r2SCAN+U gives Ti₃V₂O₁₁ (space group C2/c, #15) a conventional cell volume (Z = 4) of 661.8 Å³.
GGA-PBEsol gives D022 NbAl3 (space group I4/mmm) a cell volume V (8 atoms) of 125.5 Å³.
r2SCAN+SOC predicts that Mg₄La₂PtZn (space group Amm2, #38) has a unit cell volume of 383.4 Å³ and a number of formula units Z of 2.
PET-OMat-S (machine-learned potential) gives VCo2 (space group Immm) a unit-cell volume of 68.12 Å³, a number of atoms in the cell of 6 and a volume per atom of 11.35 Å³.
vdW-DF-cx predicts that Zr6PtAl2 (space group P-62m) has a unit cell volume (Z = 1) of 184.5 Å³ and a volume per atom of 20.50 Å³.
r2SCAN+rVV10 predicts that RbAuBr₃ (space group C2/m, #12) has a unit cell volume (20 atoms) of 648.6 Å³ and a volume per atom of 32.43 Å³.
r2SCAN+rVV10 gives Pt4Ge3Bi2Te3 (space group R3) a volume of the conventional unit cell (hexagonal axes) of 786.2 Å³ and a number of formula units Z of 3.
PET-OMAD-S (machine-learned potential) gives In4AlP2As3 (space group Cm) a cell volume (20 atoms) of 518.0 Å³.
PET-OMat-S (machine-learned potential) predicts that ZnGeAsP (space group I212121) has a volume of the conventional unit cell of 351.3 Å³ and a number of formula units Z of 4.
r²SCAN gives PbSn₂Se₃ (space group Immm, #71) a unit cell volume (12 atoms) of 335.6 Å³.
GGA-PBE gives TaCrN₂ (space group P6̄m2, #187) a unit cell volume of 38.93 Å³, a number of atoms in the cell of 4 and a volume per atom of 9.733 Å³.
GGA-PBEsol predicts that TaNbS₅ (space group I4mm, #107) has a cell volume of 470.4 Å³ and a number of atoms in the cell of 14.
r2SCAN+rVV10 gives CsNa₂Bi (space group P6₃/mmc, #194) a unit cell volume of 277.1 Å³ and a number of formula units Z of 2.
r²SCAN gives SmCd₃ (space group Fm3̄m, #225) a unit cell volume of 372.0 Å³ and a number of formula units Z of 4.
r²SCAN gives NbWB (space group Cmcm, #63) a unit cell volume (Z = 4) of 154.8 Å³.
MACE-MPA-0+D3(BJ) (machine-learned potential) predicts that Cs₂CuInI₆ (space group Fm3̄m, #225) has a conventional cell volume (40 atoms) of 1562 Å³ and a volume per atom of 39.04 Å³.
SevenNet-l3i5+D3(BJ) (machine-learned potential) predicts that Sb₂SnSe₅ (space group P1, #1) has a unit cell volume of 250.2 Å³ and a number of atoms in the cell of 8.
r2SCAN0 predicts that Ba26TmO26N (space group Fm-3m) has a unit cell volume (Z = 4) of 4473 Å³.
r²SCAN gives Ba₄Au₃Sn₃₁ (space group R3m, #160) a volume of the conventional unit cell (hexagonal axes) of 4087 Å³ and a number of formula units Z of 3.
r²SCAN gives Zr2N2Te (space group P-3m1) a unit cell volume of 83.95 Å³ and a number of formula units Z of 1.
MACE-MPA-0 (machine-learned potential) gives Pb₂SnMg₂Se₅ (space group I4mm, #107) a cell volume V (20 atoms) of 533.5 Å³.
r2SCAN+D4 predicts that C14 Laves phase NbFe₂ has a cell volume V (Z = 4) of 163.6 Å³.
HSE gives Cd₂Sn₂As₂BiSb (space group C2, #5) a conventional cell volume of 514.8 Å³, a number of formula units Z of 2 and a volume per atom of 32.17 Å³.
r²SCAN gives WIr₃ (space group Pmmn, #59) a cell volume V of 115.9 Å³ and a number of formula units Z of 2.
PBE+U gives orthorhombic YbFeO₃ a unit cell volume (Z = 4) of 227.8 Å³.
TM predicts that Ni₇Cd (space group Fm3̄m, #225) has a conventional cell volume of 365.6 Å³, a number of atoms in the cell of 32 and a volume per atom of 11.43 Å³.
r2SCAN+rVV10 gives Cu₂CdSiS₄ (space group Pnma, #62) a unit cell volume (Z = 4) of 610.9 Å³.
PET-OMat-S (machine-learned potential) predicts that TaWCN (space group P3m1, #156) has a conventional cell volume of 43.32 Å³ and a number of formula units Z of 1.
HSE predicts that Na₃HF₂ (space group P3̄m1, #164) has a volume of the conventional unit cell of 77.14 Å³, a number of atoms in the cell of 6 and a volume per atom of 12.86 Å³.
r²SCAN gives RuPt₂NiSi₄ (space group Pm, #6) a unit-cell volume (8 atoms) of 111.7 Å³.
MACE-MPA-0 (machine-learned potential) gives Te₂SeSO₈ (space group Cm, #8) a cell volume (24 atoms) of 394.3 Å³ and a volume per atom of 16.43 Å³.
GGA-PBE gives cubic Na₂S a volume of the unit cell (12 atoms) of 283.5 Å³.